DFT results

At the DFT (r2SCAN) level, CuMnVS4 (space group Imma) shows a distance to the convex hull of 0.0 meV/atom, an atomization energy per atom of 4.29 eV atom⁻¹, a density of states at the Fermi level of 0.32 per eV per atom, a bare electronic specific heat coefficient γ of 5.25 mJ/(mol K²) and a crystallographic density D$_{x}$ of 4.12 g cm⁻³.
According to DFT (r2SCAN), monoclinic V$_{3}$Te$_{4}$ (space group C2/m, #12) has a distance to the convex hull of 0.0 meV/atom, an atomization energy per atom of 3.89 eV atom⁻¹, a density of states at the Fermi level of 0.60 per eV per atom, a bare electronic specific heat coefficient γ of 9.94 mJ/(mol K²), a crystallographic density D$_{x}$ of 6.42 g cm⁻³ and a spin-orbit-corrected formation energy per atom of -0.588 eV atom⁻¹.
At the DFT (r2SCAN) level, monoclinic Ba$_{5}$In$_{2}$Sn$_{5}$ (space group C2/m, #12) shows a distance to the convex hull of 114 meV/atom, an atomization energy per atom of 3.27 eV atom⁻¹, a density of states at the Fermi level of 0.19 per eV per atom, a bare electronic specific heat coefficient γ of 5.3 mJ/(mol K²), a crystallographic density D$_{x}$ of 5.71 g cm⁻³ and a spin-orbit-corrected formation energy per atom of -0.664 eV atom⁻¹.
According to DFT (r2SCAN), monoclinic Sc$_{4}$Mg$_{5}$Ag$_{2}$ (space group P2/m, #10) has a distance to the convex hull of 65 meV/atom, an atomization energy per atom of 2.82 eV atom⁻¹, a density of states at the Fermi level of 0.81 per eV per atom, a bare electronic specific heat coefficient γ of 21.1 mJ/(mol K²) and a crystallographic density D$_{x}$ of 3.48 g cm⁻³.
According to DFT (r2SCAN), monoclinic Rh$_{2}$InAs (space group P2$_{1}$/c, #14) has a distance to the convex hull of 0.0 meV/atom, an atomization energy per atom of 4.58 eV atom⁻¹, a density of states at the Fermi level of 0.41 per eV per atom, a bare electronic specific heat coefficient γ of 3.88 mJ/(mol K²) and a crystallographic density D$_{x}$ of 9.67 g cm⁻³.
At the DFT (r2SCAN) level, tetragonal ordered CaGa$_{0.8}$Al$_{0.2}$ (space group P4/mmm, #123) shows a distance to the convex hull of 74 meV/atom, an atomization energy per atom of 2.96 eV atom⁻¹, a density of states at the Fermi level of 0.43 per eV per atom, a bare electronic specific heat coefficient γ of 2.04 mJ/(mol K²) and a crystallographic density D$_{x}$ of 3.43 g cm⁻³.
According to DFT (r2SCAN), tetragonal SrPd$_{3}$P (space group P4mm, #99) has a distance to the convex hull of 15 meV/atom, an atomization energy per atom of 4.34 eV atom⁻¹, a density of states at the Fermi level of 0.36 per eV per atom, a bare electronic specific heat coefficient γ of 4.25 mJ/(mol K²) and a crystallographic density D$_{x}$ of 7.70 g cm⁻³.
According to r2SCAN+rVV10, orthorhombic Rb$_{2}$CrSe$_{3}$ (space group Cmcm, #63) has a distance to the convex hull of 76 meV/atom, an atomization energy per atom of 3.29 eV atom⁻¹, a density of states at the Fermi level of 0.39 per eV per atom, a bare electronic specific heat coefficient γ of 5.46 mJ/(mol K²) and a crystallographic density D$_{x}$ of 4.21 g cm⁻³.
At the DFT (r2SCAN) level, trigonal Cs$_{2}$MnRhH$_{6}$ (space group P$\bar{3}$m1, #164) shows a distance to the convex hull of 45 meV/atom, an atomization energy per atom of 2.67 eV atom⁻¹, a density of states at the Fermi level of 0.22 per eV per atom, a bare electronic specific heat coefficient γ of 5.1 mJ/(mol K²) and a crystallographic density D$_{x}$ of 3.93 g cm⁻³.
According to DFT (r2SCAN), orthorhombic GdYB$_{8}$ (space group Cmmm, #65) has a distance to the convex hull of 0.0 meV/atom, an atomization energy per atom of 6.42 eV atom⁻¹, a density of states at the Fermi level of 0.10 per eV per atom, a bare electronic specific heat coefficient γ of 2.3 mJ/(mol K²) and a crystallographic density D$_{x}$ of 5.41 g cm⁻³.
At the DFT (r2SCAN) level, trigonal Ba$_{3}$Y$_{2}$TcO$_{9}$ (space group P$\bar{3}$m1, #164) shows a distance to the convex hull of 9 meV/atom, an atomization energy per atom of 6.07 eV atom⁻¹, a density of states at the Fermi level of 0.15 per eV per atom, a bare electronic specific heat coefficient γ of 5.1 mJ/(mol K²) and a crystallographic density D$_{x}$ of 5.99 g cm⁻³.
According to DFT (r2SCAN), monoclinic SrGa$_{4}$Sn$_{2}$ (space group C2/c, #15) has a distance to the convex hull of 120 meV/atom, an atomization energy per atom of 3.03 eV atom⁻¹, a density of states at the Fermi level of 0.23 per eV per atom, a bare electronic specific heat coefficient γ of 3.85 mJ/(mol K²), a crystallographic density D$_{x}$ of 6.15 g cm⁻³ and a spin-orbit-corrected formation energy per atom of -0.221 eV atom⁻¹.
At the DFT (r2SCAN) level, CuCr2S4 (space group Pnma) shows a distance to the convex hull of 103 meV/atom, an atomization energy per atom of 4.03 eV atom⁻¹, a density of states at the Fermi level of 0.52 per eV per atom, a bare electronic specific heat coefficient γ of 8.68 mJ/(mol K²) and a crystallographic density D$_{x}$ of 4.14 g cm⁻³.
At the DFT (r2SCAN) level, orthorhombic Fe$_{6}$AlGe (space group Cmmm, #65) shows a distance to the convex hull of 6 meV/atom, an atomization energy per atom of 4.56 eV atom⁻¹, a density of states at the Fermi level of 0.40 per eV per atom, a bare electronic specific heat coefficient γ of 7.44 mJ/(mol K²) and a crystallographic density D$_{x}$ of 7.43 g cm⁻³.
At the DFT (r2SCAN) level, ZrNiZnAl (space group F-43m) shows a distance to the convex hull of 95 meV/atom, an atomization energy per atom of 4.32 eV atom⁻¹, a density of states at the Fermi level of 0.37 per eV per atom, a bare electronic specific heat coefficient γ of 3.44 mJ/(mol K²) and a crystallographic density D$_{x}$ of 6.70 g cm⁻³.
At the DFT (r2SCAN) level, tetragonal Ti$_{4}$FeCu (space group P4/mmm, #123) shows a distance to the convex hull of 36 meV/atom, an atomization energy per atom of 4.65 eV atom⁻¹, a density of states at the Fermi level of 0.57 per eV per atom, a bare electronic specific heat coefficient γ of 8.04 mJ/(mol K²) and a crystallographic density D$_{x}$ of 5.87 g cm⁻³.
At the DFT (r2SCAN) level, cubic SmTl$_{3}$ (space group Pm$\bar{3}$m, #221) (remark: 4f levels left out) shows a distance to the convex hull of 0.0 meV/atom, a density of states at the Fermi level of 0.47 per eV per atom, a bare electronic specific heat coefficient γ of 4.40 mJ/(mol K²), a crystallographic density D$_{x}$ of 11.74 g cm⁻³ and a spin-orbit-corrected formation energy per atom of -0.396 eV atom⁻¹. As measured, it has a formation enthalpy of -37.91 kcal/mol (AuCu3 type, 298 K, DTA).
According to DFT (r2SCAN), orthorhombic Ag$_{6}$SnBi (space group Pmm2, #25) has a distance to the convex hull of 50 meV/atom, an atomization energy per atom of 2.80 eV atom⁻¹, a density of states at the Fermi level of 0.25 per eV per atom, a bare electronic specific heat coefficient γ of 4.72 mJ/(mol K²), a crystallographic density D$_{x}$ of 10.27 g cm⁻³ and a spin-orbit-corrected formation energy per atom of 0.061 eV atom⁻¹.
According to r2SCAN+rVV10, orthorhombic RbKPdAs (space group Ama2, #40) has a distance to the convex hull of 5 meV/atom, an atomization energy per atom of 2.77 eV atom⁻¹, a density of states at the Fermi level of 0.31 per eV per atom, a bare electronic specific heat coefficient γ of 2.92 mJ/(mol K²) and a crystallographic density D$_{x}$ of 4.44 g cm⁻³.
At the DFT (r2SCAN) level, tetragonal Pd$_{12}$Sn$_{3}$Bi (space group P4/mmm, #123) shows a distance to the convex hull of 1 meV/atom, an atomization energy per atom of 4.26 eV atom⁻¹, a density of states at the Fermi level of 0.22 per eV per atom, a bare electronic specific heat coefficient γ of 8.3 mJ/(mol K²), a crystallographic density D$_{x}$ of 11.72 g cm⁻³ and a spin-orbit-corrected formation energy per atom of -0.416 eV atom⁻¹.
According to DFT (r2SCAN), NbNi6Zn5 (space group P2/m) has a distance to the convex hull of 32 meV/atom, an atomization energy per atom of 3.70 eV atom⁻¹, a density of states at the Fermi level of 0.44 per eV per atom, a bare electronic specific heat coefficient γ of 12.6 mJ/(mol K²) and a crystallographic density D$_{x}$ of 8.85 g cm⁻³.
At the DFT (r2SCAN) level, tetragonal TiRhIrGe (space group I$\bar{4}$m2, #119) shows a distance to the convex hull of 20 meV/atom, an atomization energy per atom of 6.05 eV atom⁻¹, a density of states at the Fermi level of 0.18 per eV per atom, a bare electronic specific heat coefficient γ of 1.72 mJ/(mol K²), a crystallographic density D$_{x}$ of 12.13 g cm⁻³ and a spin-orbit-corrected formation energy per atom of -0.760 eV atom⁻¹.
At the DFT (r2SCAN) level, CaAg2 (space group P6/mmm) shows a distance to the convex hull of 31 meV/atom, an atomization energy per atom of 2.86 eV atom⁻¹, a density of states at the Fermi level of 0.35 per eV per atom, a bare electronic specific heat coefficient γ of 2.46 mJ/(mol K²) and a crystallographic density D$_{x}$ of 6.07 g cm⁻³.
At the DFT (r2SCAN) level, V4Cr3Rh (space group P4/mmm) shows a distance to the convex hull of 35 meV/atom, an atomization energy per atom of 4.48 eV atom⁻¹, a density of states at the Fermi level of 0.43 per eV per atom, a bare electronic specific heat coefficient γ of 8.08 mJ/(mol K²) and a crystallographic density D$_{x}$ of 7.44 g cm⁻³.
According to DFT (r2SCAN), orthorhombic Mg$_{3}$Ag$_{4}$Al$_{4}$ (space group Immm, #71) has a distance to the convex hull of 98 meV/atom, an atomization energy per atom of 2.86 eV atom⁻¹, a density of states at the Fermi level of 0.26 per eV per atom, a bare electronic specific heat coefficient γ of 6.8 mJ/(mol K²) and a crystallographic density D$_{x}$ of 4.88 g cm⁻³.
At the DFT (r2SCAN) level, cubic SrYAl$_{4}$ (space group F$\bar{4}$3m, #216) shows a distance to the convex hull of 52 meV/atom, an atomization energy per atom of 3.77 eV atom⁻¹, a density of states at the Fermi level of 0.46 per eV per atom, a bare electronic specific heat coefficient γ of 6.48 mJ/(mol K²) and a crystallographic density D$_{x}$ of 3.63 g cm⁻³.
According to DFT (r2SCAN), orthorhombic Sc$_{2}$Ni$_{2}$Si (space group Immm, #71) has a distance to the convex hull of 20 meV/atom, an atomization energy per atom of 5.12 eV atom⁻¹, a density of states at the Fermi level of 0.74 per eV per atom, a bare electronic specific heat coefficient γ of 8.75 mJ/(mol K²) and a crystallographic density D$_{x}$ of 5.12 g cm⁻³.
According to DFT (r2SCAN), trigonal NpPtPH (space group P3m1, #156) has a distance to the convex hull of 0.0 meV/atom, an atomization energy per atom of 4.95 eV atom⁻¹, a density of states at the Fermi level of 0.29 per eV per atom, a bare electronic specific heat coefficient γ of 2.76 mJ/(mol K²), a crystallographic density D$_{x}$ of 12.64 g cm⁻³ and a spin-orbit-corrected formation energy per atom of -0.965 eV atom⁻¹.
At the DFT (r2SCAN) level, rhombohedral CuMnS$_{2}$ (space group R3m, #160) shows a distance to the convex hull of 30 meV/atom, an atomization energy per atom of 3.94 eV atom⁻¹, a density of states at the Fermi level of 0.54 per eV per atom, a bare electronic specific heat coefficient γ of 5.12 mJ/(mol K²) and a crystallographic density D$_{x}$ of 4.01 g cm⁻³.
At the r2SCAN+U level, triclinic Ni$_{2}$Co$_{3}$O$_{8}$ (space group P$\bar{1}$, #2) shows a distance to the convex hull of 99 meV/atom, a density of states at the Fermi level of 0.07 per eV per atom, a bare electronic specific heat coefficient γ of 2.2 mJ/(mol K²) and a crystallographic density D$_{x}$ of 5.74 g cm⁻³.
At the DFT (r2SCAN) level, rhombohedral Ba$_{2}$CoRhGa$_{6}$ (space group R$\bar{3}$m, #166) shows a distance to the convex hull of 33 meV/atom, an atomization energy per atom of 3.63 eV atom⁻¹, a density of states at the Fermi level of 0.46 per eV per atom, a bare electronic specific heat coefficient γ of 10.8 mJ/(mol K²) and a crystallographic density D$_{x}$ of 6.72 g cm⁻³.
At the DFT (r2SCAN) level, orthorhombic YPd$_{5}$Au$_{2}$ (space group Pbam, #55) shows a distance to the convex hull of 7 meV/atom, an atomization energy per atom of 4.44 eV atom⁻¹, a density of states at the Fermi level of 0.28 per eV per atom, a bare electronic specific heat coefficient γ of 5.36 mJ/(mol K²), a crystallographic density D$_{x}$ of 12.62 g cm⁻³ and a spin-orbit-corrected formation energy per atom of -0.508 eV atom⁻¹.